Calculated properties

| formula | symmetry | case | functional | remark | result |
|---|---|---|---|---|---|
| Fe2Ag2Sr3O5Se2 | I4/mmm | - | DFT (r2SCAN) | - | vibrational free energy (50 K) 40 meV/atom; vibrational free energy (100 K) 36 meV/atom; vibrational free energy (200 K) 19 meV/atom; vibrational free energy (600 K) -134 meV/atom; vibrational free energy (1000 K) -358 meV/atom |
| elemental bromine | P21/c | - | DFT-LDA | - | lowest optical phonon at the zone centre (negative if imaginary) -41.44 cm⁻¹ |
| BaCdSb2 | I4/mmm | (101) surface, ending in Sb over Cd | r2SCAN+rVV10 | - | work function 3.36 eV |
| Sn8IrZn3 | Pm-3m | - | MACE-MPA-0 (machine-learned potential) | without LO-TO splitting | highest zone-center phonon 129 cm-1 |
| LaInO3 | P21/m | - | DFT (r2SCAN) | - | distance to the next valence band 0.00 eV |
| Nb5TaS6 | P-31m | +3% biaxial strain in the (0001) plane | MACE-MPA-0 (machine-learned potential) | - | lowest optical phonon at the zone centre (negative if imaginary) -83.57 cm⁻¹ |
| CuAg2SbSe4 | Pmm2 | - | DFT (PBEsol) | - | density 5.962 g/cm³; mean distance to the nearest neighbour 2.474 Å |
| In4GaAs3Sb2 | R3m | - | LAK | - | calculated band gap 0.00 eV |
| CoMo | P4/mmm | -2% biaxial strain in the (001) plane | DFT (r2SCAN) | - | lowest optical phonon at the zone centre (negative if imaginary) 183.1 cm⁻¹ |
| BaPF7 | P-1 | - | DFT (r2SCAN) | - | mean Bader basin volume (Ba) 24.1 Å³; mean Bader basin volume (P) 2.1 Å³; mean Bader basin volume (F) 13.5 Å³ |
| quartz-type boron arsenate | P3121 | - | DFT (r2SCAN) | - | highest polar longitudinal frequency 1130 cm-1 |
| GaZn5Ni6 | P2/m | - | DFT (r2SCAN) | - | unscreened plasma energy of free electrons 6.25 eV; least unscreened plasma energy over polarisations 5.21 eV; lowest plasmon 14.98 eV; plasmonic quality −ε1/ε2 at 633 nm 0.62; sunlight absorbed by an opaque piece 37 %; daylight through a 10 nm film 37 % |
| ScNb2MoC3H | R3m | spin-orbit: if heavy | r2SCAN with the coupling to phonons | - | Sommerfeld coefficient γ in r2SCAN, with any correction for spin-orbit coupling 12.63 mJ/(mol K²) |
| CoNiAgF6 | C2/c | - | hybrid DFT (HSE06) | - | calculated least direct gap 1.75 eV |
| YCu3Rh4O12 | Im-3 | - | r2SCAN+U | - | nearest neighbours (Cu–O) 1.95 Å; nearest neighbours (Rh–O) 1.99 Å; nearest neighbours (Y–O) 2.57 Å |
| zinc aluminum sulfide | I-4 | at 600 K | DFT (r2SCAN) | - | cubic forces at classical thermal displacements percent of harmonic 24; four phonon percent of heat carrying phonons scattering 13; tunnelling percent of conductivity 2 |
| Ca2LaMg | P4mm | - | DFT (r2SCAN) | - | site moments (La) 0.38 μB |
| YCrO4 | I4122 | - | r2SCAN+U | - | highest phonon frequency 941 cm-1; mean phonon frequency 377 cm-1; Debye temperature of the mean phonon frequency 723 K; widest phonon gap 269 cm-1; zero point energy 70.1 meV/atom; isochoric specific heat at 298 K 0.548 J/(g K) |
| BaYCuS3 | Cmcm | +1.12% shear strain between [001] and [010] | DFT (PBEsol) | doubtful | static dielectric constant 15.0 |
| Ga5Rh4Co | P4/mmm | - | DFT (r2SCAN) | - | unscreened plasma energy of free electrons 4.39 eV; least unscreened plasma energy over polarisations 3.47 eV; lowest plasmon 19.58 eV; sunlight absorbed by an opaque piece 46 %; daylight through a 10 nm film 31 %; width of hyperbolic range 0.00 eV |
| Cr4BiRbO14 | P21/c | native chromium interstitial (Cr_i) | r2SCAN with HSE06 band edges | further charges may be stable | unpaired electrons (charge +5) 1; unpaired electrons (charge +4) 2; unpaired electrons (charge +2) 4 |
| rubidium aluminium molybdate | P-3m1 | - | DFT (r2SCAN) | - | hole mass (in the ab plane) 2.1 m_e; hole mass (along c) 40 m_e |
| MnZnF6 | R-3 | at 600 K | r2SCAN+U | - | lattice thermal conductivity 2.7 W/(m K); isotopically pure lattice thermal conductivity 2.7 W/(m K); lattice thermal conductivity in 100 nm grains 2.4 W/(m K); lattice thermal diffusivity 0.82 mm²/s; isochoric heat capacity 3.34 MJ/(m³ K); heat capacity weighted anharmonic linewidth percent of frequency 6.7 |
| TiNiK2S4 | C2/c | - | hybrid DFT (HSE06) | - | calculated band gap 2.41 eV |